DFT results

Within SevenNet-l3i5 (machine-learned potential), ScYBiAlO6 (R3) is found to have a volume of the conventional unit cell (hexagonal axes) of 383.5 Å³, a number of formula units Z of 3 and a volume per atom of 12.78 Å³.